trigonal ordered Ba0.5Ca0.5HgAl [P-3m1]
functional: SevenNet-l3i5 (machine-learned potential)
remark: without LO-TO splitting
highest Γ-point phonon frequency: 191 cm^-1

NaHgF3 [R3c], (11-20) surface, 11.7 Å film
functional: DFT-LDA
remark: doubtful: it includes the strain energy of another functional's geometry
specific surface energy: 0.43 J m⁻²

trigonal CaMn2N2 [P-3m1]
functional: r²SCAN
ρ: 4.68 g/cm3
E_coh: 4.36 eV atom⁻¹

orthorhombic Sr3Au4Zn4 [Immm]
functional: r²SCAN
DOS(E_F) (with SOC): 0.48 per eV per atom

orthorhombic BaMgTe2 [Pnma]
functional: r²SCAN+rVV10
ρ: 4.98 g/cm3
formation energy with respect to competing phases: 37 meV/atom
E_coh: 3.80 eV atom⁻¹

tetragonal Ru2TeO6 [P42/mnm]
functional: r²SCAN
formation energy from the elements: -1.06 eV atom⁻¹

Ag4ZnIn2 [C2/m]
functional: r²SCAN
spectral width of the hyperbolic regime: 0.00 eV
absorptive part ε_2 of the interband dielectric function averaged from 800 to 2500 nm: 50

Ba3MgIn [Cmcm]
functional: r²SCAN
compression modulus: 15 GPa

orthorhombic WPt2 [Immm], at 12 GPa
functional: GGA-PBEsol
remark: without LO-TO splitting
highest Γ-point phonon frequency: 204 cm^-1

orthorhombic Bi2SeS2 [Immm], valence-band holes
functional: HSE06 with spin–orbit coupling
(S²σ/τ)_max at T = 300 K subject to abs(S) ≥ 100 μV/K: 11 ×10¹⁰ W/(m K² s)

tetragonal Cu2ZnCl4 [P-42m]
functional: r²SCAN
formation energy from the elements: -0.91 eV atom⁻¹

monoclinic Cu2ZnSnSe3S [Cm]
functional: HSE03
theoretical minimum direct band gap: 0.611 eV
observed: Cu2ZnSn(S0.25Se0.75)4 (alloy, kesterite, I-4): optical gap = 1.1 eV (film, solar cell absorber, S/(S+Se) ratio by EDS, external quantum efficiency)